First-principles data

tetragonal Sr₃BN₃ (No. 123), elements: metals
functional: r²SCAN
remark: another defect is cheaper
lowest E_f (antisite pair): 6.47 eV

orthorhombic CuInHfS₃ (No. 63), elements: metals
functional: r2SCAN+rVV10
lowest E_f (antisite pair): 2.10 eV